crystal; space group; functional; unit cell volume [Å³]; number of atoms in the cell
Cs3LaHo2Se6; C2/m; r2SCAN+rVV10; 789.1; 24